Computed values

Task: estimate the r²SCAN+rVV10 with HSE06 band edges result for a substitutional Fe impurity at the W site (Fe<sub>W</sub>) in W<sub>7</sub>MoSe<sub>16</sub> in P-6m2 (lattice site 3k, frac. coords. 0.83 0.17 0.5, growth environment most conducive to this defect).
Answer: formation energy with the Fermi level at midgap 1.67 eV

Task: estimate the r²SCAN+rVV10 with HSE06 band edges result for interstitial As (As<sub>i</sub>) in Ba<sub>2</sub>MgAs<sub>2</sub> in Cmc2<sub>1</sub> (at the allowed chemical potentials that minimize its formation energy).
Answer: formation energy with the Fermi level at midgap 1.61 eV